Computed values

Y2MoO6 in C2/c by DFT-r2SCAN => net magnetic moment 0.00 μB per formula unit
orthorhombic MnKCsF6 in Cmcm by DFT-r2SCAN (remark: another spin order may be lower) => total spin moment per formula unit 3.01 μB
Fe3InSn5 in P6/mmm by DFT-r2SCAN => magnetic moment 7.5 μB per formula unit
RbPrB12 in Fm-3m by DFT-r2SCAN (remark: 4f moments left out) => total spin moment per formula unit 0.00 μB
monoclinic RuCoSrO5 in C2/c by DFT-r2SCAN => net moment m per formula unit 1.00 μ_B
defect chalcopyrite Ga2HgTe4 in I-4 by DFT-r2SCAN => magnetic moment 0.00 μB/formula unit
tetragonal NiCsO2 in I-42d by DFT-HSE06 => magnetic moment per formula unit 0.00 μB
monoclinic Pt3VS3Se5 in Cm by HSE06+D3(BJ) (remark: another spin order may be lower) => total spin moment 1.23 μB/formula unit
triclinic EuSO4·H2O in P1 by DFT-r2SCAN (remark: the magnetic order is undecided) => net magnetic moment 7.00 μB per formula unit
orthorhombic Sn5Ru8Ta3 in Cmmm by DFT-r2SCAN => total spin moment 0.00 μB/formula unit
tetragonal TiMnSr2O6 in P4/mmm by r2SCAN+U => total magnetic moment per formula unit 0.00 μB
ZnAl3O5 in P63mc by DFT-r2SCAN => total magnetic moment 0.00 μB/formula unit
LiBaBi in Pnma by DFT-PBE => magnetic moment 0.00 μB per formula unit
monoclinic Hf3Ba2O8 in C2/m by PBE0 => total magnetic moment 0.00 μB/formula unit
Ag2VO3F in C2/c by PBE+U => total magnetic moment 0.00 μB per formula unit
tetragonal Pd2CuF6 in P4_2/mnm by DFT-r2SCAN => total magnetic moment per formula unit 0.00 μB
trigonal Al6ZnBeAs8 in P3m1 by DFT-r2SCAN => net moment m per formula unit 0.00 μ_B
cubic Bi4Pd3Ce3 in I-43d by B3LYP => magnetic moment 0.63 μB/formula unit
Bi2Br3Cl3 in P312 by r2SCAN+rVV10 => total spin moment per formula unit 0.00 μB
monoclinic FeF2 in C2/m by WC (remark: not the ground state) => total spin moment 4.00 μB per formula unit
rhombohedral Li2ZrC3N6 in R-3c by r2SCAN+D4 => magnetic moment 0.00 μB/formula unit
Ca3VO4 in Pm-3m by LDA+U => net moment per formula unit 0.00 μB
trigonal Bi2B9SeS8 in P-3m1 by r2SCAN+rVV10 => magnetic moment 0.00 μB per formula unit
tetragonal SnS2 in P4_2/nmc by HSE06+D3 => net moment 0.00 μB/formula unit